Na3WO3F3 (#146) | r2SCAN (remark: doubtful) | hole mass (harmonic mean over directions): 9.051 m_e
Na5LiTePo2 (#44) | optB86b-vdW (remark: doubtful) | hole mass (harmonic mean over directions): 0.566 m_e
PbHgSe2 (P3m1) | revTPSS | hole mass (harmonic mean over directions): 0.674 m_e
CaMnF6 (P312) | OFR2 (remark: doubtful) | hole mass (harmonic mean over directions): 5.375 m_e